compound	space group	method	result
Y6C2Se2S	C2/m	r²SCAN	energy above the convex hull 12 meV per atom; E_coh 5.81 eV/atom; N(EF) 0.30 per eV per atom; bare electronic specific heat coefficient γ 7.8 mJ/(mol K²); calculated density 5.11 g cm⁻³
MoNOF7	P1	r²SCAN+rVV10, harmonic	r2SCAN ratio of the top to the bottom of the first phonon gap (1 if gapless) 1.05; DFT-r2SCAN zero point energy 69.1 meV per atom; r²SCAN-calculated S_vib at 298 K 245 J/(mol K)
ordered AlAs0.25Sb0.75	P-4m2	r²SCAN	lowest zone-centre optic mode frequency (negative when imaginary) 63.34 cm^-1; mean linear thermal expansivity at room temperature 4.682 ppm/K; average Grüneisen parameter at room temperature 0.623; heat capacity at constant pressure (300 K) 45.26 J/(mol K); S(298.15 K) 61.74 J/(mol K)
Ni2RhSb	I-4m2	r²SCAN	energy above the convex hull 104 meV per atom; E_coh 4.48 eV/atom; N(EF) 0.69 per eV per atom; bare electronic specific heat coefficient γ 6.48 mJ/(mol K²); calculated density 10.52 g cm⁻³; heat of formation with spin-orbit effects included -0.154 eV/atom